formula; symmetry; case; functional; result
Sr2AuO3; C2/m; -; r2SCAN with independent particles and HSE06's gap; "spread of the onset of absorption between polarisations 1.20 eV; electronic permittivity by independent particles 6.20; limiting solar efficiency of a film 500 nm thick 18.8 %; absorption coefficient at 589 nm 0.00 per μm"
Li2MgCdHfO5; C2; gap: HSE06, wavelength: 589, thickness: 500; r2SCAN with independent particles and HSE06's gap; "spread of the onset of absorption between polarisations 0.48 eV; absorption coefficient at 589 nm 0.00 per μm; limiting solar efficiency of a film 500 nm thick 0.0 %; electronic permittivity by independent particles 3.62; Abbe number 42.2"
AlSbO4; P-421m; gap: G0W0, wavelength: 589, thickness: 500; r2SCAN with independent particles and G0W0's gap; "spread of the onset of absorption between polarisations 0.12 eV; absorption coefficient at 589 nm 0.00 per μm; limiting solar efficiency of a film 500 nm thick 1.3 %; electronic permittivity by independent particles 3.36"
CrVO4; Pnc2; -; r2SCAN+U with independent particles and r2SCAN+U's gap; "spread of the onset of absorption between polarisations 0.13 eV; electronic permittivity by independent particles 9.04; absorption coefficient at 589 nm 18.12 per μm; limiting solar efficiency of a film 50 nm thick 14.0 %"
KZrSnF7; Pmna; gap: G0W0, wavelength: 589, thickness: 500; r2SCAN with independent particles and G0W0's gap; "spread of the onset of absorption between polarisations 0.04 eV; absorption coefficient at 589 nm 0.00 per μm; limiting solar efficiency of a film 500 nm thick 0.0 %; electronic permittivity by independent particles 2.36; Abbe number 65.3"